Simulation summary

Zr3Hg in Pm-3n, (110) surface by r²SCAN => E<sub>surf</sub> 2.0 J/m2
silver lead diphosphate in P-1, (010) surface by r²SCAN (remark: perhaps lowered by a distortion) => E<sub>surf</sub> 0.4 J/m2
Cd<sub>3</sub>Ag in P6<sub>3</sub>/mmc, (11-20) surface by r²SCAN => E<sub>surf</sub> 0.7 J/m2
NaKRbSb in P-3m1, (10-10) surface, 4.9 Å film by MACE-MPA-0 (machine-learned potential) => E<sub>surf</sub> 0.2 J/m2
BiZrTh in I4/mmm, (001) surface by r2SCAN+rVV10 => E<sub>surf</sub> 1.2 J/m2
Sn<sub>2</sub>Cd<sub>2</sub>Sb<sub>3</sub>P in C2, (001) surface, outermost layer half a plane of Sb, subsurface Cd by r2SCAN+rVV10 => E<sub>surf</sub> 0.6 J/m2
SrMgAg in P4/nmm, (100) surface, 6.8 Å film by PET-OMat-S (machine-learned potential) => E<sub>surf</sub> 0.5 J/m2
SbAlTe<sub>3</sub> in P2<sub>1</sub>/m, (010) surface, 4.0 Å film by HSE06 (remark: doubtful: it includes the strain energy of another functional's geometry) => E<sub>surf</sub> 0.1 J/m2
nitrosyl fluoride in Pnma, (010) surface by r2SCAN+rVV10 => E<sub>surf</sub> 0.1 J/m2
BeCoW in Imma, (001) surface by r²SCAN => E<sub>surf</sub> 3.1 J/m2
strontium metagermanate in P-1, (001) surface, outermost layer 2 Sr, subsurface half a plane of O and O by r²SCAN => E<sub>surf</sub> 0.9 J/m2
InZnBa<sub>3</sub> in Pmc2<sub>1</sub>, (100) surface by r²SCAN => E<sub>surf</sub> 0.5 J/m2